Computed values

compound; symmetry; method; result
C12H16MoO7P; P-1; r²SCAN+rVV10; "mean net atomic charge of Mo from Bader analysis 1.21 e; mean net atomic charge of H from Bader analysis 0.07 e; mean net atomic charge of C from Bader analysis 0.34 e; mean net atomic charge of P from Bader analysis 2.47 e; mean net atomic charge of O from Bader analysis -1.28 e"
triclinic K₄HfO₄; #2; DFT (r2SCAN); "mean net atomic charge of K from Bader analysis 0.82 e; mean net atomic charge of Hf from Bader analysis 2.41 e; mean net atomic charge of O from Bader analysis -1.42 e"
triclinic C₇H₁₆N₆O₃; #2; r²SCAN+rVV10; "mean net atomic charge of C from Bader analysis 0.65 e; mean net atomic charge of H from Bader analysis 0.34 e; mean net atomic charge of O from Bader analysis -1.26 e; mean net atomic charge of N from Bader analysis -1.02 e"
Cu3FeS4; I-42m; DFT (r2SCAN); "mean net atomic charge of Cu from Bader analysis 0.64 e; mean net atomic charge of Fe from Bader analysis 1.17 e; mean net atomic charge of S from Bader analysis -0.77 e"
NiPt; P-6m2; DFT (r2SCAN); "mean net atomic charge of Ni from Bader analysis 0.36 e; mean net atomic charge of Pt from Bader analysis -0.36 e"
tetragonal LaAu₂Al₄Ge; #129; DFT (r2SCAN); "mean net atomic charge of La from Bader analysis 1.53 e; mean net atomic charge of Au from Bader analysis -3.29 e; mean net atomic charge of Al from Bader analysis 1.73 e; mean net atomic charge of Ge from Bader analysis -1.88 e"
tetragonal CaNi₂RhB; #123; DFT (r2SCAN); "mean net atomic charge of Ca from Bader analysis 1.30 e; mean net atomic charge of Ni from Bader analysis -0.16 e; mean net atomic charge of Rh from Bader analysis -0.62 e; mean net atomic charge of B from Bader analysis -0.36 e"
cubic Ir₄InSb₁₂; #204; DFT (r2SCAN); "mean net atomic charge of Ir from Bader analysis -0.84 e; mean net atomic charge of In from Bader analysis 0.43 e; mean net atomic charge of Sb from Bader analysis 0.25 e"